First-principles data

1. Ag2AuAsSe4 (I-4, tetragonal): GGA-PBEsol conventional cell volume (Z = 2) 403.0 Å³